{"formula": "LuOF", "sg": "P2_1/c, monoclinic", "xc": "DFT-r2SCAN", "electronic contribution to the dielectric constant": 3.14, "lowest zone-centre optical mode frequency [1/cm]": 72, "maximum zone-center phonon frequency with LO-TO splitting [1/cm]": 650}
{"formula": "PbSiSb2", "sg": "P3m1, trigonal", "xc": "DFT-PBEsol", "remark": "doubtful", "mean Fermi velocity ⟨v_F⟩ [10⁵ m/s]": 7.849}